Simulation summary

AgHg2InS4 [Cm], CB electrons
functional: HSE06+SOC
thermopower at 900 K for a doping level of 1e+18 cm⁻³: -333 μV/K
thermopower at 900 K for a doping level of 1e+19 cm⁻³: -184 μV/K
thermopower at 900 K for a doping level of 1e+20 cm⁻³: -67 μV/K

MgHfNi2Bi2 [I-42d], CB electrons
functional: r2SCAN+SOC
remark: The undoped crystal's own electrons and holes change the coefficient by 10 μV/K or more up to 10¹⁸ per cm³ at 300 K, up to 10²⁰ at 600 K and up to 10²⁰ at 900 K, and the second set's often at heavier doping and lower temperature too. Those values, of which some even have their sign reversed, hang on the gap, and on giving electrons and holes the same relaxation time. HSE06 gives these bands a gap of 0.26 eV
thermopower at 900 K for a doping level of 1e+18 cm⁻³: 19 μV/K
thermopower at 900 K for a doping level of 1e+19 cm⁻³: -10 μV/K
thermopower at 900 K for a doping level of 1e+20 cm⁻³: -213 μV/K
thermopower at 900 K for a doping level of 1e+21 cm⁻³: -170 μV/K

Ca2Sb2O2Se3 [C2/m], CB electrons
functional: HSE06+SOC
thermopower at 900 K for a doping level of 1e+18 cm⁻³: -227 μV/K
thermopower at 900 K for a doping level of 1e+19 cm⁻³: -424 μV/K
thermopower at 900 K for a doping level of 1e+20 cm⁻³: -252 μV/K
thermopower at 900 K for a doping level of 1e+21 cm⁻³: -108 μV/K

AgC6F5 [Cmcm], hole carriers
functional: HSE06+SOC
thermopower at 900 K for a doping level of 1e+18 cm⁻³: 667 μV/K
thermopower at 900 K for a doping level of 1e+19 cm⁻³: 469 μV/K
thermopower at 900 K for a doping level of 1e+20 cm⁻³: 272 μV/K
thermopower at 900 K for a doping level of 1e+21 cm⁻³: 87 μV/K

Na2LiAlH6 [Fm-3m], hole carriers
functional: HSE06+SOC
thermopower at 900 K for a doping level of 1e+18 cm⁻³: 702 μV/K
thermopower at 900 K for a doping level of 1e+19 cm⁻³: 504 μV/K
thermopower at 900 K for a doping level of 1e+20 cm⁻³: 309 μV/K
thermopower at 900 K for a doping level of 1e+21 cm⁻³: 135 μV/K

La2Bi4O9 [C2], hole carriers
functional: r2SCAN+SOC
thermopower at 900 K for a doping level of 1e+18 cm⁻³: 719 μV/K
thermopower at 900 K for a doping level of 1e+19 cm⁻³: 520 μV/K
thermopower at 900 K for a doping level of 1e+20 cm⁻³: 321 μV/K
thermopower at 900 K for a doping level of 1e+21 cm⁻³: 115 μV/K

Ba2HfO4 [Pbam], electrons
functional: HSE06+SOC
thermopower at 900 K for a doping level of 1e+18 cm⁻³: -581 μV/K
thermopower at 900 K for a doping level of 1e+19 cm⁻³: -383 μV/K
thermopower at 900 K for a doping level of 1e+20 cm⁻³: -195 μV/K
thermopower at 900 K for a doping level of 1e+21 cm⁻³: -69 μV/K

LaInGeS4 [P21], hole carriers
functional: HSE06+SOC
thermopower at 900 K for a doping level of 1e+18 cm⁻³: 666 μV/K
thermopower at 900 K for a doping level of 1e+19 cm⁻³: 468 μV/K
thermopower at 900 K for a doping level of 1e+20 cm⁻³: 272 μV/K
thermopower at 900 K for a doping level of 1e+21 cm⁻³: 100 μV/K

TiS2 [P63mc], CB electrons
functional: HSE06+SOC
thermopower at 900 K for a doping level of 1e+18 cm⁻³: 70 μV/K
thermopower at 900 K for a doping level of 1e+19 cm⁻³: -342 μV/K
thermopower at 900 K for a doping level of 1e+20 cm⁻³: -388 μV/K
thermopower at 900 K for a doping level of 1e+21 cm⁻³: -195 μV/K

K2NaGaP2 [Ibam], hole carriers
functional: r2SCAN+SOC
thermopower at 900 K for a doping level of 1e+18 cm⁻³: 808 μV/K
thermopower at 900 K for a doping level of 1e+19 cm⁻³: 610 μV/K
thermopower at 900 K for a doping level of 1e+20 cm⁻³: 412 μV/K
thermopower at 900 K for a doping level of 1e+21 cm⁻³: 216 μV/K

Mg2SiO4 [P-3m1], holes
functional: r2SCAN+SOC
thermopower at 900 K for a doping level of 1e+18 cm⁻³: 811 μV/K
thermopower at 900 K for a doping level of 1e+19 cm⁻³: 613 μV/K
thermopower at 900 K for a doping level of 1e+20 cm⁻³: 415 μV/K
thermopower at 900 K for a doping level of 1e+21 cm⁻³: 221 μV/K

Li5Pt2H9 [I4/mcm], hole carriers
functional: HSE06+SOC
thermopower at 900 K for a doping level of 1e+18 cm⁻³: 48 μV/K
thermopower at 900 K for a doping level of 1e+19 cm⁻³: 455 μV/K
thermopower at 900 K for a doping level of 1e+20 cm⁻³: 279 μV/K
thermopower at 900 K for a doping level of 1e+21 cm⁻³: 99 μV/K